Computed values

- zinc-blende GaN (F-43m), +2.25% uniaxial strain along [111]: GW (G0W0 from LDA) computed band gap 2.56 eV; vs expt.: unstrained GaN (zinc blende, F-43m): band gap 3.28 eV (direct)
- Ba2SrTaO6 (#87): r2SCAN magnetic moment 0.10 μB per atom
- YNiSi (#194): r2SCAN width of the hyperbolic range of photon energy 0.00 eV, chroma C* 22, lightness L* 82, redness a* -4, yellowness b* 21, least plasma energy over polarisations 3.16 eV
- NiCuAl (P3m1): MACE-MPA-0 (machine-learned potential) lowest optical phonon at the zone centre (negative if imaginary) 107.0 cm⁻¹
- Sm2Be2SiO7 (P-421m): HSE06 (remark: 4f levels left out) computed band gap 6.82 eV
- NbMoN2 (#44): PBEsol lowest optical phonon at the zone centre (negative if imaginary) 224.9 cm⁻¹, electron-phonon coupling constant λ 0.489, electrons' mean free path at 300 K 6.197 nm
- In6Te5Se4 (#157): PBE electron effective mass 0.12 electron masses
- NaLi2As (#225): LDA electron effective mass 0.29 electron masses